## GeLa2PTe2Y2 (P2/m)
r²SCAN+D3(BJ)+SOC results
conventional cell volume (Z = 1): 232.0 Å³

## BiLa4NSb (Cmcm)
r²SCAN+rVV10 results
unit-cell volume: 832.4 Å³
number of atoms in the cell: 28
volume per atom: 29.73 Å³

## MgO4S (F-43m)
MS1 results
conventional cell volume (Z = 4): 473.3 Å³

## HfTi2N2 (C2/m)
DFT (r2SCAN) results
cell volume (Z = 2): 123.0 Å³

## β-BeI2
MACE-MPA-0 (a learned potential that was trained on PBE), at its own relaxed structure and not DFT's results
unit cell volume: 3863 Å³
number of atoms in the cell: 96

## Be2P2Sr (I4/mmm)
DFT (r2SCAN) results
volume of the unit cell (10 atoms): 168.8 Å³

## As2GaNi7 (I4/mmm)
DFT-PBEsol results
unit-cell volume: 244.2 Å³
number of formula units Z: 2
volume per atom: 12.21 Å³

## PSbTe (P4/nmm)
rVV10 results
cell volume: 161.1 Å³
number of atoms in the cell: 6

## AgAuTe4 (P2/c)
rev-vdW-DF2 results
conventional cell volume (Z = 2): 336.5 Å³

## CaCuLaPd (Amm2)
DFT-PBEsol results
conventional cell volume (Z = 2): 188.5 Å³
volume per atom: 23.56 Å³

## bct C (I4/mmm)
DFT-PBE results
volume of the unit cell (8 atoms): 48.17 Å³

## La3GaO (Pm-3m)
DFT-PBEsol results
unit cell volume (Z = 1): 120.5 Å³

## Mo6Nb2Ta (C2/m)
DFT-PBEsol results
unit cell volume (Z = 2): 287.6 Å³

## HLaSe2 (P2_1/m)
SevenNet-0 (machine-learned potential) results
volume of the conventional unit cell: 199.9 Å³
number of atoms in the cell: 8
volume per atom: 24.99 Å³

## Al2SnTe (I-42d)
HSE06+D3 results
unit cell volume: 463.5 Å³
number of formula units Z: 4

## Al2CdHfO6 (P-3m1)
MACE-MPA-0 (machine-learned potential) results
unit cell volume (Z = 1): 114.2 Å³

## Al4Li2O7 (C2/m)
DFT (r2SCAN) results
conventional cell volume: 213.5 Å³
number of formula units Z: 2
volume per atom: 8.210 Å³

## Ni10SiSn (C2/m)
DFT (r2SCAN) results
conventional cell volume: 268.9 Å³
number of formula units Z: 2

## Sb2SnTe3 (P3m1)
DFT (r2SCAN) results
unit cell volume: 596.0 Å³
number of formula units Z: 3

## TlBiO4 (Cmmm)
hybrid DFT (HSE06) results
remark: doubtful: the cells may differ in a second way, such as a distortion that only some of them made, so their differences needn't come from the stated change
unit cell volume (12 atoms): 169.3 Å³

## Mn2P7Rh12 (P-6)
DFT (r2SCAN) results
unit cell volume (Z = 1): 290.8 Å³

## AsCu2GeP (P4mm)
PET-OMat-S (machine-learned potential) results
unit-cell volume (5 atoms): 89.93 Å³

## HoPdSc (Pnma)
DFT (r2SCAN) results
unit cell volume (12 atoms): 269.6 Å³

## SrIn5 (P6/mmm)
DFT (r2SCAN) results
volume of the conventional unit cell: 166.4 Å³
number of formula units Z: 1

## Ge3S4Sn (Pm)
rev-vdW-DF2 results
unit cell volume: 174.8 Å³
number of formula units Z: 1

## Pb4SSe2Te (P4/mmm)
DFT (r2SCAN) results
unit-cell volume: 241.9 Å³
number of formula units Z: 1

## NbCoAg (P63/mmc)
MACE-MPA-0 (machine-learned potential) results
unit cell volume (6 atoms): 91.53 Å³

## CdO2Sn (P4mm)
rVV10 results
cell volume: 218.2 Å³
number of atoms in the cell: 12

## Br2Cl2NaTl (Cm)
r²SCAN+D3(BJ) results
unit-cell volume (12 atoms): 336.8 Å³

## BaBi2Mn2 (P-3m1)
SevenNet-0 (machine-learned potential) results
remark: not the ground state
unit-cell volume (5 atoms): 162.5 Å³
volume per atom: 32.51 Å³

## CHfMoN (P3m1)
rev-vdW-DF2 results
cell volume V: 43.50 Å³
number of formula units Z: 1

## Ag2BaO2 (I4_1/amd)
DFT (r2SCAN) results
cell volume V (Z = 4): 370.8 Å³
volume per atom: 18.54 Å³